Computed values

crystal; symmetry; theory; net spin moment (with spin-orbit coupling) [μB per formula unit]
Ta6PtSb; Pm-3; DFT (r2SCAN); 0.68
Y5AgAu2; I4/mcm; DFT (r2SCAN); 0.78
Hf4Mn3Ru; P4/mmm; DFT (r2SCAN); 2.81
Y6SnSe4; Cmcm; r2SCAN+rVV10; 1.00
Th2Np2N7; Fd-3m; DFT (r2SCAN); 0.93
Sr6Ga2Bi; Immm; DFT (r2SCAN); 0.93
Ag3SnF8; C222; DFT (r2SCAN); 0.97
Ra4UN4; C2/m; r2SCAN+rVV10; 0.24
La5IrGe2; Pbam; DFT (r2SCAN); 0.75
La7Ir2Sn2; Imm2; DFT (r2SCAN); 1.96